We ran PBEsol+DMFT on a ZrFe<sub>6</sub>Ge<sub>6</sub>(10-11) slab [P6/mmm] (3.8 Å film) (remark: not the ground state) and found that its Sommerfeld parameter γ is 210.5 mJ/(mol K²).